Simulation summary

* CsCaSb (P4/nmm), temperature: 1200: PET-MAD mean linear thermal expansion coefficient from 300 to 1200 K by molecular dynamics with a universal interatomic potential 23.5 ppm/°C, axial CTE anisotropy α_max − α_min (300–1200 K, universal MLIP MD) 2.8 ppm/°C
* TcAlSi (P4/nmm), temperature: 1200: PET-MAD mean linear thermal expansion coefficient from 300 to 1200 K by molecular dynamics with a universal interatomic potential 9.7 ppm/°C, axial CTE anisotropy α_max − α_min (300–1200 K, universal MLIP MD) 0.3 ppm/°C